{"compound": "monoclinic GeW₂O₈", "space_group": "P2/c, No. 13", "method": "hybrid DFT (HSE06)", "calculated band gap Eg [eV]": 4.24}
{"compound": "K2Cu(C2O4)2·4H2O", "space_group": "P21/c", "method": "hybrid DFT (HSE06)", "calculated band gap Eg [eV]": 4.25}
{"compound": "monoclinic Ta₁₆Ca₇PoO₄₈", "space_group": "Pm, No. 6", "method": "r²SCANh", "calculated band gap Eg [eV]": 1.76}
{"compound": "orthorhombic ZrRb₂As₂", "space_group": "Ibam, No. 72", "method": "HSE06 with spin-orbit coupling", "calculated band gap Eg [eV]": 1.20}
{"compound": "monoclinic Ga₂Ba₂O₅", "space_group": "C2/m, No. 12", "system": "cell parameters taken from Ba₂In₂O₅", "method": "hybrid DFT (HSE06)", "calculated band gap Eg [eV]": 3.09}
{"compound": "triclinic VCd₂CsCl₈", "space_group": "P-1, No. 2", "method": "hybrid DFT (HSE06)", "calculated band gap Eg [eV]": 2.90}
{"compound": "tetragonal ScSr₂O₃Cl", "space_group": "P4/nmm, No. 129", "method": "hybrid DFT (HSE06)", "calculated band gap Eg [eV]": 5.48}
{"compound": "monoclinic GaAl₂P₃O₁₂", "space_group": "C2, No. 5", "method": "hybrid DFT (HSE06)", "calculated band gap Eg [eV]": 7.21}
{"compound": "C12H8CdN2O5", "space_group": "P-1", "method": "hybrid DFT (HSE06)", "calculated band gap Eg [eV]": 3.51}
{"compound": "HfMoPtS6", "space_group": "P3m1", "method": "HSEsol", "calculated band gap Eg [eV]": 0.00}
{"compound": "tetragonal Cu₂AgSbS₄", "space_group": "I-42m, No. 121", "method": "hybrid DFT (HSE06)", "calculated band gap Eg [eV]": 0.71}
{"compound": "tetragonal AlNi₁₂Si₃", "space_group": "P4/mmm, No. 123", "method": "WC", "calculated band gap Eg [eV]": 0.00}